Calculated properties

- HfPSe (space group Immm, no. 71): r²SCAN ΔE$_{hull}$ 48 meV/atom, cohesive energy (E$_{coh}$) 5.33 eV per atom, DOS(E$_F$) 0.14 per eV per atom, bare Sommerfeld coefficient 0.99 mJ/(mol K²), crystal density 8.45 g/cm3, formation energy E$_f$ calculated with spin–orbit coupling (SOC) -1.236 eV per atom
- Sc$_{16}$O$_{15}$ (space group R$\bar{3}$m, no. 166): r²SCAN ΔE$_{hull}$ 86 meV/atom, cohesive energy (E$_{coh}$) 6.48 eV per atom, DOS(E$_F$) 0.48 per eV per atom, bare Sommerfeld coefficient 34.7 mJ/(mol K²), crystal density 4.52 g/cm3
- Sc$_9$HfZr$_2$ (space group P4/mmm, no. 123): r²SCAN ΔE$_{hull}$ 102 meV/atom, cohesive energy (E$_{coh}$) 4.41 eV per atom, DOS(E$_F$) 1.18 per eV per atom, bare Sommerfeld coefficient 33.4 mJ/(mol K²), crystal density 4.39 g/cm3, formation energy E$_f$ calculated with spin–orbit coupling (SOC) 0.093 eV per atom
- Au$_2$ReCl$_8$ (space group P$\bar{1}$, no. 2): r²SCAN+rVV10 ΔE$_{hull}$ 57 meV/atom, cohesive energy (E$_{coh}$) 2.96 eV per atom, DOS(E$_F$) 0.46 per eV per atom, bare Sommerfeld coefficient 11.8 mJ/(mol K²), crystal density 5.39 g/cm3, formation energy E$_f$ calculated with spin–orbit coupling (SOC) -0.577 eV per atom
- Tb2Co3Si5 (space group C2/c): r²SCAN ΔE$_{hull}$ 0.0 meV/atom, DOS(E$_F$) 0.32 per eV per atom, bare Sommerfeld coefficient 7.6 mJ/(mol K²), crystal density 7.19 g/cm3, μ$_{net}$ without 4f moments 0.00 μB per formula unit
- CaLa$_2$SnO (space group P4/mmm, no. 123): r²SCAN+rVV10 ΔE$_{hull}$ 66 meV/atom, cohesive energy (E$_{coh}$) 5.10 eV per atom, DOS(E$_F$) 0.74 per eV per atom, bare Sommerfeld coefficient 8.70 mJ/(mol K²), crystal density 6.10 g/cm3, formation energy E$_f$ calculated with spin–orbit coupling (SOC) -1.701 eV per atom
- Pd$_2$PtBi$_2$ (space group R$\bar{3}$m, no. 166): r²SCAN ΔE$_{hull}$ 63 meV/atom, cohesive energy (E$_{coh}$) 3.90 eV per atom, DOS(E$_F$) 0.42 per eV per atom, bare Sommerfeld coefficient 5.00 mJ/(mol K²), crystal density 12.91 g/cm3, formation energy E$_f$ calculated with spin–orbit coupling (SOC) -0.118 eV per atom
- Ca$_4$InBi (space group P4/mmm, no. 123): r²SCAN ΔE$_{hull}$ 32 meV/atom, cohesive energy (E$_{coh}$) 2.85 eV per atom, DOS(E$_F$) 0.07 per eV per atom, bare Sommerfeld coefficient 0.96 mJ/(mol K²), crystal density 3.64 g/cm3, formation energy E$_f$ calculated with spin–orbit coupling (SOC) -0.665 eV per atom
- PtZnAl (space group Cmcm): r²SCAN ΔE$_{hull}$ 111 meV/atom, cohesive energy (E$_{coh}$) 4.27 eV per atom, DOS(E$_F$) 0.28 per eV per atom, bare Sommerfeld coefficient 1.98 mJ/(mol K²), crystal density 10.69 g/cm3, formation energy E$_f$ calculated with spin–orbit coupling (SOC) -0.668 eV per atom
- CaNiGe$_3$ (space group I4mm, no. 107): r²SCAN ΔE$_{hull}$ 15 meV/atom, cohesive energy (E$_{coh}$) 4.12 eV per atom, DOS(E$_F$) 0.31 per eV per atom, bare Sommerfeld coefficient 3.65 mJ/(mol K²), crystal density 5.83 g/cm3
- Ca$_4$Ir$_7$As$_6$ (space group Im$\bar{3}$m, no. 229): r²SCAN ΔE$_{hull}$ 8 meV/atom, cohesive energy (E$_{coh}$) 5.18 eV per atom, DOS(E$_F$) 0.45 per eV per atom, bare Sommerfeld coefficient 18.2 mJ/(mol K²), crystal density 11.19 g/cm3, formation energy E$_f$ calculated with spin–orbit coupling (SOC) -0.721 eV per atom
- Ti$_5$Ta$_2$Nb$_2$ (space group P$\bar{1}$, no. 2): r²SCAN ΔE$_{hull}$ 61 meV/atom, cohesive energy (E$_{coh}$) 5.74 eV per atom, DOS(E$_F$) 1.27 per eV per atom, bare Sommerfeld coefficient 26.82 mJ/(mol K²), crystal density 8.25 g/cm3, formation energy E$_f$ calculated with spin–orbit coupling (SOC) 0.055 eV per atom
- ScRh2B3 (space group Cmcm): r²SCAN ΔE$_{hull}$ 15 meV/atom, cohesive energy (E$_{coh}$) 6.28 eV per atom, DOS(E$_F$) 0.27 per eV per atom, bare Sommerfeld coefficient 3.78 mJ/(mol K²), crystal density 7.34 g/cm3
- MgPd$_8$Te$_2$ (space group C2/m, no. 12): r²SCAN ΔE$_{hull}$ 25 meV/atom, cohesive energy (E$_{coh}$) 3.92 eV per atom, DOS(E$_F$) 0.39 per eV per atom, bare Sommerfeld coefficient 10.0 mJ/(mol K²), crystal density 10.09 g/cm3, formation energy E$_f$ calculated with spin–orbit coupling (SOC) -0.362 eV per atom
- Ba$_5$PdAg$_2$O (space group Cmc2$_1$, no. 36): r²SCAN ΔE$_{hull}$ 48 meV/atom, cohesive energy (E$_{coh}$) 3.38 eV per atom, DOS(E$_F$) 0.48 per eV per atom, bare Sommerfeld coefficient 10.17 mJ/(mol K²), crystal density 5.12 g/cm3
- La$_2$VZnN (space group P4/mmm, no. 123): r²SCAN ΔE$_{hull}$ 30 meV/atom, cohesive energy (E$_{coh}$) 4.52 eV per atom, DOS(E$_F$) 0.51 per eV per atom, bare Sommerfeld coefficient 6.00 mJ/(mol K²), crystal density 6.24 g/cm3
- Sc$_5$Ga$_2$Sb$_2$ (space group Cmce, no. 64): r²SCAN ΔE$_{hull}$ 0.0 meV/atom, cohesive energy (E$_{coh}$) 4.34 eV per atom, DOS(E$_F$) 0.40 per eV per atom, bare Sommerfeld coefficient 8.37 mJ/(mol K²), crystal density 5.05 g/cm3, formation energy E$_f$ calculated with spin–orbit coupling (SOC) -0.903 eV per atom
- Ag$_4$InF$_8$ (space group R$\bar{3}$m, no. 166): r²SCAN ΔE$_{hull}$ 127 meV/atom, cohesive energy (E$_{coh}$) 3.20 eV per atom, DOS(E$_F$) 0.43 per eV per atom, bare Sommerfeld coefficient 13.4 mJ/(mol K²), crystal density 5.19 g/cm3
- Tl$_2$PuSnS$_4$ (space group P2/m, no. 10): r²SCAN+rVV10 ΔE$_{hull}$ 44 meV/atom, cohesive energy (E$_{coh}$) 4.00 eV per atom, DOS(E$_F$) 0.23 per eV per atom, bare Sommerfeld coefficient 4.32 mJ/(mol K²), crystal density 7.11 g/cm3, formation energy E$_f$ calculated with spin–orbit coupling (SOC) -0.941 eV per atom
- Ca4Cu (space group C2/m): r²SCAN ΔE$_{hull}$ 48 meV/atom, cohesive energy (E$_{coh}$) 2.45 eV per atom, DOS(E$_F$) 0.81 per eV per atom, bare Sommerfeld coefficient 9.60 mJ/(mol K²), crystal density 2.13 g/cm3
- Ba4SrAu4 (space group C2/m): r²SCAN ΔE$_{hull}$ 36 meV/atom, cohesive energy (E$_{coh}$) 3.32 eV per atom, DOS(E$_F$) 0.69 per eV per atom, bare Sommerfeld coefficient 14.58 mJ/(mol K²), crystal density 6.58 g/cm3, formation energy E$_f$ calculated with spin–orbit coupling (SOC) -0.679 eV per atom
- InTaI$_6$ (space group C2/m, no. 12): r²SCAN+rVV10 ΔE$_{hull}$ 78 meV/atom, cohesive energy (E$_{coh}$) 2.96 eV per atom, DOS(E$_F$) 0.04 per eV per atom, bare Sommerfeld coefficient 0.80 mJ/(mol K²), crystal density 5.50 g/cm3, formation energy E$_f$ calculated with spin–orbit coupling (SOC) -0.490 eV per atom
- La3SbS2 (space group Immm): r²SCAN+rVV10 ΔE$_{hull}$ 57 meV/atom, cohesive energy (E$_{coh}$) 5.70 eV per atom, DOS(E$_F$) 0.47 per eV per atom, bare Sommerfeld coefficient 6.66 mJ/(mol K²), crystal density 5.87 g/cm3, formation energy E$_f$ calculated with spin–orbit coupling (SOC) -2.095 eV per atom
- CaCoIrAs$_2$ (space group I$\bar{4}$m2, no. 119): r²SCAN ΔE$_{hull}$ 98 meV/atom, cohesive energy (E$_{coh}$) 4.54 eV per atom, DOS(E$_F$) 0.35 per eV per atom, bare Sommerfeld coefficient 4.15 mJ/(mol K²), crystal density 8.29 g/cm3, formation energy E$_f$ calculated with spin–orbit coupling (SOC) -0.593 eV per atom
- Sc3RuGa3Si2 (space group P-62m): r²SCAN ΔE$_{hull}$ 36 meV/atom, cohesive energy (E$_{coh}$) 4.76 eV per atom, DOS(E$_F$) 0.23 per eV per atom, bare Sommerfeld coefficient 4.95 mJ/(mol K²), crystal density 5.48 g/cm3
- NiPd$_2$Sb$_2$ (space group Ibam, no. 72): r²SCAN ΔE$_{hull}$ 1 meV/atom, cohesive energy (E$_{coh}$) 3.96 eV per atom, DOS(E$_F$) 0.41 per eV per atom, bare Sommerfeld coefficient 4.80 mJ/(mol K²), crystal density 9.59 g/cm3, formation energy E$_f$ calculated with spin–orbit coupling (SOC) -0.362 eV per atom
- SrLa$_6$In$_5$ (space group Immm, no. 71): r²SCAN ΔE$_{hull}$ 72 meV/atom, cohesive energy (E$_{coh}$) 3.63 eV per atom, DOS(E$_F$) 0.85 per eV per atom, bare Sommerfeld coefficient 24.0 mJ/(mol K²), crystal density 6.39 g/cm3
- ScIrGa$_2$ (space group Cmcm, no. 63): r²SCAN ΔE$_{hull}$ 27 meV/atom, cohesive energy (E$_{coh}$) 5.00 eV per atom, DOS(E$_F$) 0.55 per eV per atom, bare Sommerfeld coefficient 5.12 mJ/(mol K²), crystal density 9.35 g/cm3, formation energy E$_f$ calculated with spin–orbit coupling (SOC) -0.789 eV per atom
- PrIrGe (space group Pnma, no. 62): r²SCAN (remark: 4f levels left out) ΔE$_{hull}$ 25 meV/atom, DOS(E$_F$) 0.37 per eV per atom, bare Sommerfeld coefficient 2.64 mJ/(mol K²), crystal density 11.14 g/cm3, formation energy E$_f$ calculated with spin–orbit coupling (SOC) -0.865 eV per atom
- Y$_4$Rh$_2$Zn (space group P4/mmm, no. 123): r²SCAN ΔE$_{hull}$ 83 meV/atom, cohesive energy (E$_{coh}$) 4.70 eV per atom, DOS(E$_F$) 0.81 per eV per atom, bare Sommerfeld coefficient 13.37 mJ/(mol K²), crystal density 6.38 g/cm3
- CuPdTe$_4$ (space group P2/m, no. 10): r²SCAN ΔE$_{hull}$ 32 meV/atom, cohesive energy (E$_{coh}$) 3.01 eV per atom, DOS(E$_F$) 0.46 per eV per atom, bare Sommerfeld coefficient 6.48 mJ/(mol K²), crystal density 7.66 g/cm3, formation energy E$_f$ calculated with spin–orbit coupling (SOC) -0.162 eV per atom
- La$_2$CuN$_2$ (space group I4/mmm, no. 139): r²SCAN ΔE$_{hull}$ 57 meV/atom, cohesive energy (E$_{coh}$) 5.43 eV per atom, DOS(E$_F$) 0.30 per eV per atom, bare Sommerfeld coefficient 3.55 mJ/(mol K²), crystal density 7.06 g/cm3